La3IrGa3 [C2/m]; DFT-r2SCAN; D(EF) with spin-orbit interaction 0.77 per eV per atom
NpPd5Al2 [I4/mmm]; DFT-r2SCAN; D(EF) with spin-orbit interaction 0.39 per eV per atom
HfZr₂Ni₃PdAs₄ [Pm]; DFT-r2SCAN; D(EF) with spin-orbit interaction 0.14 per eV per atom
Ba5Hg2Sb4O2 [C2/m]; r²SCAN+rVV10; D(EF) with spin-orbit interaction 0.09 per eV per atom
SrLa₂SnC [P4/mmm]; DFT-r2SCAN; D(EF) with spin-orbit interaction 0.18 per eV per atom
Zr₄C₂SbP [P6̄m2]; DFT-r2SCAN; D(EF) with spin-orbit interaction 0.54 per eV per atom
Sc₄AsPTe₂ [P2/m]; DFT-r2SCAN; D(EF) with spin-orbit interaction 0.46 per eV per atom
ZrIrPdZn [F4̄3m]; DFT-r2SCAN; D(EF) with spin-orbit interaction 0.54 per eV per atom
HfTi₂C₃ [Immm]; DFT-r2SCAN; D(EF) with spin-orbit interaction 0.13 per eV per atom; atomisation energy per atom including spin-orbit effects 7.33 eV atom⁻¹
Ag₃SnTe₄ [I4̄2m]; r²SCAN+rVV10; D(EF) with spin-orbit interaction 0.49 per eV per atom
Fr4Ag3Cl10 [I4/mmm]; r²SCAN+rVV10; D(EF) with spin-orbit interaction 0.28 per eV per atom
Sc₃Pd₄Sn [P4/mmm]; DFT-r2SCAN; D(EF) with spin-orbit interaction 0.56 per eV per atom
Rh₄SnAs₃ [Imm2]; DFT-r2SCAN; D(EF) with spin-orbit interaction 0.36 per eV per atom
CaPdPtSi₂ [I4̄m2]; DFT-r2SCAN; D(EF) with spin-orbit interaction 0.49 per eV per atom
AcRuPN [P4/nmm]; DFT-r2SCAN; D(EF) with spin-orbit interaction 0.26 per eV per atom
Hf₂IrB₂ [P4/mbm]; DFT-r2SCAN; D(EF) with spin-orbit interaction 0.35 per eV per atom; atomisation energy per atom including spin-orbit effects 7.16 eV atom⁻¹